Calculated properties

Zn$_{2}$Fe$_{2}$OTe$_{3}$ [No. 115], (001) facet, terminated by a half-occupied layer of Te, with Fe, Te and Fe beneath, from the bulk band edges by r²SCAN -> E$_{vac}$ − E$_{CBM}$ 5.26 eV